## NiSb in Cmcm
PBEsol results
unit cell volume (8 atoms): 134.8 Å³

## V3Cr in P4/mmm
LDA results
cell volume V (4 atoms): 48.33 Å³
volume per atom: 12.08 Å³

## AuGeSc in P6₃mc
r²SCAN results
cell volume: 112.0 Å³
number of atoms in the cell: 6
volume per atom: 18.66 Å³

## In₂La₃ in Immm
r²SCAN results
unit cell volume: 321.8 Å³
number of atoms in the cell: 10
volume per atom: 32.18 Å³

## Sr3GeO in Imma
MACE-MPA-0 (machine-learned potential) results
conventional cell volume: 515.9 Å³
number of formula units Z: 4

## Al₃Fe in P4₂/mnm
r²SCAN+rVV10 results
volume of the unit cell: 242.7 Å³
number of atoms in the cell: 16

## Mg₃P₂ in P3̄m1
r²SCANh results
unit cell volume (5 atoms): 96.90 Å³
volume per atom: 19.38 Å³

## Si₄TiZr in Amm2
PBEsol results
unit-cell volume: 181.9 Å³
number of formula units Z: 2
volume per atom: 15.16 Å³

## fcc Cu
PBE results
unit-cell volume (4 atoms): 47.86 Å³

## Ag₂Ge₂RuS₅ in Cc
r²SCAN+rVV10 results
conventional cell volume (Z = 4): 770.8 Å³

## Ni₅Pt in C2/m
r²SCAN results
volume of the conventional unit cell (Z = 2): 138.1 Å³

## Al₅O₃P₃ in Pmm2
LDA results
volume of the unit cell: 193.0 Å³
number of atoms in the cell: 11